First-principles data

compound  space group  case  theory  result
FeCo5Ga2  I4/mmm  -1% uniaxial strain along [100]  PBEsol+DMFT  largest paramagnetic-state d-shell local moment at long times 2.491 μ_B; largest unscreened (instantaneous) d-shell local moment 2.732 μ_B
MnCoB  Ima2  -  PBEsol+DMFT  largest paramagnetic-state d-shell local moment at long times 2.013 μ_B; largest unscreened (instantaneous) d-shell local moment 2.682 μ_B
MoNb2W3  P4/mmm  -  PBEsol+DMFT  largest paramagnetic-state d-shell local moment at long times 0.044 μ_B; largest unscreened (instantaneous) d-shell local moment 1.718 μ_B; effective mass enhancement 1.032
Al8Fe4La  I4/mmm, tetragonal  -1.5% biaxial strain in the (001) plane  PBEsol+DMFT  largest paramagnetic-state d-shell local moment at long times 1.008 μ_B; largest unscreened (instantaneous) d-shell local moment 1.932 μ_B; effective mass enhancement 2.552
FeRhCaGe2  I-4m2, tetragonal  -  PBEsol+DMFT  largest paramagnetic-state d-shell local moment at long times 0.693 μ_B; largest unscreened (instantaneous) d-shell local moment 1.886 μ_B; effective mass enhancement 1.604
NiTe2  Pa-3, cubic  -  PBEsol+DMFT  largest paramagnetic-state d-shell local moment at long times 0.106 μ_B; largest unscreened (instantaneous) d-shell local moment 1.006 μ_B
TiBaP2  R-3m, rhombohedral  -  PBEsol+DMFT  largest paramagnetic-state d-shell local moment at long times 0.000 μ_B; largest unscreened (instantaneous) d-shell local moment 1.474 μ_B; effective mass enhancement 1.055
NiPt2Fe  P4/mmm, tetragonal  -  PBEsol+DMFT  largest paramagnetic-state d-shell local moment at long times 2.508 μ_B; largest unscreened (instantaneous) d-shell local moment 2.773 μ_B